Computed values

compound	space group	system	method	remark	result
perovskite strontium hafnium sulfide	-	-	DFT-r2SCAN	-	mean Bader charge (Sr) 1.57 e; mean Bader charge (Hf) 2.27 e; mean Bader charge (S) -1.28 e
MgPd12Al3	P4/mmm	-	DFT-r2SCAN	-	field gradient Vzz (Mg) 0.19 ×10²¹ V/m²; field gradient's asymmetry (Mg) 0.00; quadrupole coupling size (Mg) 0.916 MHz; highest NQR line (Mg) 0.275 MHz
MgPbSnS3	P3m1, No. 156	-	BEEF-vdW	without LO-TO splitting	highest zone-center phonon 274 cm⁻¹
La2Ni4BiAs3	P-4m2, No. 115	-	DFT-r2SCAN	-	wavelength (dip in reflectance) 420 nm; reflectance (dip in reflectance) 38 %
chalcopyrite BeSnAs2	-	Sn self-interstitial, in the growth that favours it most	r²SCAN with HSE06 band edges	further charges may be stable	formation energy with Fermi level at valence band top (charge +4) 3.37 eV; formation energy with Fermi level at valence band top (charge +3) 3.02 eV; formation energy with Fermi level at valence band top (charge +2) 3.31 eV; formation energy with Fermi level at valence band top (charge +1) 4.15 eV; formation energy with Fermi level at valence band top (charge 0) 4.24 eV
C8H5NiS3Se2	P21, No. 4	-	r²SCAN+rVV10	-	magnetic moment 0.0 μB per atom
ordered Sc2Sn0.25Si0.25Ge0.5S	C2/m, No. 12	-	DFT-r2SCAN	-	calculated band gap 0.0 eV
Ta5RuPt4	P4/mmm, No. 123	-	DFT-r2SCAN	-	calculated band gap 0.0 eV
Zr3Fe2Zn3	P-62m, No. 189	-	DFT-r2SCAN	-	states at the Fermi level 0.68 per eV per atom
Mg3WO6	R-3	Mn on Mg's site	r²SCAN with HSE06 band edges	further charges may be stable	zero phonon line (electron capture at charge +2) 2.64 eV; relaxation energy (electron capture at charge +2) 1.32 eV; mean phonon energy (electron capture at charge +2) 65 meV; lower bound on the Huang Rhys factor (electron capture at charge +2) 20.4; classical barrier to nonradiative capture (electron capture at charge +2) 0.33 eV; emission peak if radiative (electron capture at charge +2) 1.32 eV
MnRh4Zn3	Pmmm	-	DFT-r2SCAN	metallic, and in good metals electrons carry most of the heat	electronic thermal conductivity by Wiedemann Franz at 300 K (PBEsol) 56 W/(m K); bulk over shear modulus 2.30; longitudinal sound speed 5.43 km/s; transverse sound speed 2.85 km/s; mean sound speed 3.18 km/s; Debye temperature 399 K; minimum lattice thermal conductivity 1.1 W/(m K)
Na2ZnCl4 (sodium tetrachlorozincate)	Cmmm, No. 65	-	DFT (LDA)	-	formation energy -1.9 eV per atom